DFT results

[HSE] Sr2Sc2O5 (#64): total spin moment per formula unit = 0.00 μB
[r2SCAN+rVV10] Bi2Nb4O13 (Cmc21): total spin moment per formula unit = 0.00 μB
[r2SCANh] NiGa2S4 (#12): total spin moment per formula unit = 0.00 μB
[optB86b-vdW] ScGeTe3 (#148): total spin moment per formula unit = 0.00 μB
[HSE] ZrV2O4 (Imma): total spin moment per formula unit = 0.00 μB
[HSE] Sc2MnMoO6 (#146) (remark: doubtful: the run may have ended in a false, metastable or unconverged electronic or spin state; another spin order may be lower): total spin moment per formula unit = 5.00 μB
[r2SCANh] Ca15Ge8SiO32 (#1): total spin moment per formula unit = 0.00 μB
[r2SCAN+rVV10] Cs4ThNp3Se8 (R-3m): total spin moment per formula unit = 12.88 μB
[r²SCAN] Ba2Cr3CoAs4 (C2/m): total spin moment per formula unit = 0.00 μB
[r²SCAN] Li3Al5 (#65): total spin moment per formula unit = 0.00 μB
[GGA-PBEsol] CoPt2Ni (#25) (remark: another spin order may be lower): total spin moment per formula unit = 3.25 μB
[r2SCAN+rVV10] LaCu2AlS4 (#152): total spin moment per formula unit = 0.00 μB